Simulation summary

Q: What does MACE-MPA-0 (machine-learned potential) give for rhombohedral Al7As4Sb3 in R3, rhombohedral (uniaxial strain ∥ [0001]: +1.6%)?
A: The energy relative to the unstrained cell is 2.033 meV/atom and the uniaxial stress, positive in tension is 1.567 GPa.

Q: What does r2SCAN meta-GGA give for rhombohedral Hg2Mg5S4Se3 in R3m, rhombohedral (under biaxial strain of +4.5% in the (11-20) plane)?
A: The energy relative to the unstrained cell is 26.36 meV/atom and the mean in-plane stress, positive in tension is 3.818 GPa.

Q: What does DFT (PBEsol) give for K4OBr2 in I4/mmm (+2% uniaxial strain along [110])?
A: The energy relative to the unstrained cell is 0.743 meV/atom and the uniaxial stress, positive in tension is 0.414 GPa.

Q: What does AM05 give for tetragonal AlHf2NbO8 in I-4m2, tetragonal (under biaxial strain of -1.6% in the (001) plane)?
A: The energy relative to the unstrained cell is 7.819 meV/atom and the mean in-plane stress, positive in tension is -6.144 GPa.

Q: What does DFT (PBEsol) give for ZrPd5Ga in P4/mmm (-2% uniaxial strain along [001]) (remark: doubtful)?
A: The energy relative to the unstrained cell is 2.434 meV/atom.

Q: What does EAM (force field) give for full-Heusler Co2FeAl (under biaxial strain of -1% in the (001) plane)?
A: The energy relative to the unstrained cell is 1.292 meV/atom and the mean in-plane stress, positive in tension is -1.683 GPa.

Task: estimate the PET-MAD-S 1.6 (machine-learned potential) result for ilmenite-type ZnSiO3 in R-3, rhombohedral (under biaxial strain of +2% in the (10-10) plane).
Answer: energy relative to the unstrained cell 7.671 meV/atom and mean in-plane stress, positive in tension 6.253 GPa

Q: What does SOGGA give for orthorhombic Ga5Al3P8 in Amm2, orthorhombic (uniaxial strain ∥ [001]: -2%)?
A: The energy relative to the unstrained cell is 2.275 meV/atom and the uniaxial stress, positive in tension is -1.732 GPa.